Computed values

tetragonal HfZr4TiSi4 [P4/m, tetragonal]; r²SCAN; sizes of spin moments (with spin-orbit coupling, Ti) 0.83 μB
cubic Rb4U3NpO12 [Im-3m, cubic]; r2SCAN+U; sizes of spin moments (with spin-orbit coupling, U) 0.87 μB; sizes of spin moments (with spin-orbit coupling, Np) 1.76 μB
monoclinic LiPuBr5 [C2/c, monoclinic]; r2SCAN+U; sizes of spin moments (with spin-orbit coupling, Pu) 3.84 μB; net spin moment (with spin-orbit coupling) 3.87 μB per formula unit
monoclinic Rb2Fe2US4 [C2/m, monoclinic]; r²SCAN; sizes of spin moments (with spin-orbit coupling, Fe) 3.01 μB; sizes of spin moments (with spin-orbit coupling, U) 2.10 μB; net spin moment (with spin-orbit coupling) 4.10 μB per formula unit
orthorhombic Mn2Pd3Pt [Cmmm, orthorhombic]; r²SCAN; sizes of spin moments (with spin-orbit coupling, Mn) 4.13 μB
rhombohedral W2Mn3Fe [R-3m, rhombohedral]; r²SCAN; sizes of spin moments (with spin-orbit coupling, Mn) 2.24 μB; sizes of spin moments (with spin-orbit coupling, Fe) 2.03 μB
triclinic TlUH2Cl8 [P-1, triclinic]; r2SCAN+rVV10; sizes of spin moments (with spin-orbit coupling, U) 1.00 μB; net spin moment (with spin-orbit coupling) 0.93 μB per formula unit
tetragonal Gd2Pd2Pb [P4/mbm, tetragonal]; r²SCAN; sizes of spin moments (with spin-orbit coupling, Gd) 7.04 μB
Li3MnTaO6 [C2]; r2SCAN+U; sizes of spin moments (with spin-orbit coupling, Mn) 2.62 μB; net spin moment (with spin-orbit coupling) 3.00 μB per formula unit
cubic Sc12Fe6Sn [Im-3, cubic]; r²SCAN; sizes of spin moments (with spin-orbit coupling, Sc) 0.19 μB; sizes of spin moments (with spin-orbit coupling, Fe) 2.04 μB; net spin moment (with spin-orbit coupling) 7.77 μB per formula unit
Rb3LiNp3Se8 [R-3m]; r2SCAN+rVV10; sizes of spin moments (with spin-orbit coupling, Np) 2.88 μB
tetragonal SrPa2PuO8 [I-4m2, tetragonal]; r²SCAN; sizes of spin moments (with spin-orbit coupling, Pu) 3.47 μB; net spin moment (with spin-orbit coupling) 3.85 μB per formula unit
tetragonal Ti5CrSb2 [I4/mcm, tetragonal]; r²SCAN; sizes of spin moments (with spin-orbit coupling, Cr) 2.07 μB
YbBrCl2 [C2/m]; r2SCAN+rVV10; sizes of spin moments (with spin-orbit coupling, Yb) 0.77 μB
monoclinic K2PbPuTe4 [P2/m, monoclinic]; r2SCAN+rVV10; sizes of spin moments (with spin-orbit coupling, Pu) 4.34 μB
tetragonal CePu2PN5 [I4/mcm, tetragonal]; r²SCAN; sizes of spin moments (with spin-orbit coupling, Ce) 0.82 μB; sizes of spin moments (with spin-orbit coupling, Pu) 3.90 μB; sizes of spin moments (with spin-orbit coupling, N) 0.07 μB; net spin moment (with spin-orbit coupling) 9.66 μB per formula unit
Ag2PuO4 [P2/m]; r²SCAN; sizes of spin moments (with spin-orbit coupling, Pu) 1.53 μB; net spin moment (with spin-orbit coupling) 1.86 μB per formula unit
trigonal TlFePuO6 [P-31c, trigonal]; r²SCAN; sizes of spin moments (with spin-orbit coupling, Fe) 3.79 μB; sizes of spin moments (with spin-orbit coupling, Pu) 1.99 μB
rhombohedral TlNi(BO3)2 [R-3, rhombohedral]; r2SCAN+U; sizes of spin moments (with spin-orbit coupling, Ni) 1.13 μB; net spin moment (with spin-orbit coupling) 1.00 μB per formula unit
monoclinic TlMoHBr6 [C2, monoclinic]; r2SCAN+U+rVV10; sizes of spin moments (with spin-orbit coupling, Tl) 0.19 μB; sizes of spin moments (with spin-orbit coupling, Mo) 2.20 μB
cubic Ag2Ir2O7 [Fd-3m, cubic]; r²SCAN; sizes of spin moments (with spin-orbit coupling, Ir) 0.07 μB; net spin moment (with spin-orbit coupling) 0.40 μB per formula unit
monoclinic Na3Bi2NpS6 [C2/m, monoclinic]; r²SCAN; sizes of spin moments (with spin-orbit coupling, Np) 3.50 μB
Li3Pu3TaS8 [R-3m]; r²SCAN; sizes of spin moments (with spin-orbit coupling, Pu) 4.57 μB; sizes of spin moments (with spin-orbit coupling, Ta) 0.40 μB; net spin moment (with spin-orbit coupling) 15.50 μB per formula unit
Mn3Pd12Sn [P4/mmm]; r²SCAN; sizes of spin moments (with spin-orbit coupling, Mn) 4.18 μB; net spin moment (with spin-orbit coupling) 14.43 μB per formula unit
Na3Np2HfS6 [C2/m]; r²SCAN; sizes of spin moments (with spin-orbit coupling, Np) 3.44 μB
tetragonal ScCoIr2B [P4/mmm, tetragonal]; r²SCAN; sizes of spin moments (with spin-orbit coupling, Co) 1.51 μB; net spin moment (with spin-orbit coupling) 1.45 μB per formula unit
triclinic AuV2O6 [P-1, triclinic]; r2SCAN+U; sizes of spin moments (with spin-orbit coupling, Au) 0.35 μB
Pd12Pt3Zn [P4/mmm]; r²SCAN; sizes of spin moments (with spin-orbit coupling, Pd) 0.14 μB; sizes of spin moments (with spin-orbit coupling, Pt) 0.14 μB; net spin moment (with spin-orbit coupling) 2.03 μB per formula unit
monoclinic Bi4CrS7 [C2/m, monoclinic]; r²SCAN; sizes of spin moments (with spin-orbit coupling, Cr) 3.32 μB; net spin moment (with spin-orbit coupling) 3.87 μB per formula unit
monoclinic Mn2RhAu6 [C2/m, monoclinic]; r²SCAN; sizes of spin moments (with spin-orbit coupling, Mn) 4.20 μB; sizes of spin moments (with spin-orbit coupling, Rh) 0.24 μB
tetragonal Sc2WMn5B2 [P4/mbm, tetragonal]; r²SCAN; sizes of spin moments (with spin-orbit coupling, Sc) 0.32 μB; sizes of spin moments (with spin-orbit coupling, W) 0.93 μB; sizes of spin moments (with spin-orbit coupling, B) 0.25 μB; net spin moment (with spin-orbit coupling) 9.93 μB per formula unit
monoclinic In2UBr2Cl4 [C2/m, monoclinic]; r2SCAN+U; sizes of spin moments (with spin-orbit coupling, U) 1.78 μB; net spin moment (with spin-orbit coupling) 1.89 μB per formula unit